Compound & Space group & Theory & Result \\
\hline
Mn2NiSi & F-43m & r2SCAN & unit cell volume 192.0 Å³; number of formula units Z 4 \\
rhombohedral intermetallic SrCa$_{3}$Rh$_{8}$ & R3m, #160 & r2SCAN & volume of the unit cell (hexagonal axes) 645.8 Å³; number of formula units Z 3 \\
L12 ScIn$_{3}$ & - & PBEsol & cell volume 88.34 Å³; number of atoms in the cell 4; volume per atom 22.09 Å³ \\
tetragonal intermetallic Ir$_{5}$Ni & P4/mmm, #123 & PBEsol & conventional cell volume 80.80 Å³; number of atoms in the cell 6 \\
ferberite (FeWO$_{4}$) & - & PBE & volume of the conventional unit cell 134.9 Å³; number of formula units Z 2 \\
cubic BaTiO3 & Pm-3m & PBE & unit cell volume (Z = 1) 64.93 Å³ \\
tetragonal indium gallium phosphide InGa$_{4}$P$_{5}$ & I$\bar{4}$m2, #119 & HSE06 & cell volume V 427.9 Å³; number of formula units Z 2; volume per atom 21.40 Å³ \\
monoclinic cesium potassium selenide CsK$_{3}$Se$_{6}$ & Cm, #8 & PET-MAD-S 1.6 (machine-learned potential) & cell volume 662.6 Å³; number of formula units Z 2 \\
monoclinic magnesium mercury telluride MgHg$_{2}$Te$_{3}$ & Cc, #9 & r2SCAN+D3(BJ) & volume of the conventional unit cell (24 atoms) 821.9 Å³ \\
monoclinic P$_{2}$Se$_{3}$ & P2$_{1}$/c, #14 & PBE+D3(BJ) & cell volume 488.7 Å³; number of formula units Z 4 \\
trigonal Sb$_{4}$B$_{3}$N$_{3}$ & P321, #150 & r2SCAN & unit cell volume 225.4 Å³; number of formula units Z 1 \\
monoclinic BaAgScSeS$_{2}$ & P2$_{1}$/m, #11 & r2SCAN & unit cell volume (12 atoms) 288.1 Å³ \\
rhombohedral intermetallic Zn$_{6}$AlSn & R$\bar{3}$m, #166 & PBE & unit cell volume (hexagonal axes, 24 atoms) 434.2 Å³ \\
tetragonal niobium molybdenum arsenide NbMo$_{4}$As$_{4}$ & I4/m, #87 & r2SCAN & unit cell volume 310.7 Å³; number of atoms in the cell 18 \\
chalcopyrite BeCN$_{2}$ & - & SG4 & unit cell volume 96.68 Å³; number of formula units Z 4 \\
Ni5Cu & P-6m2 & PET-OMat-S (machine-learned potential) & volume of the unit cell 65.68 Å³; number of formula units Z 1 \\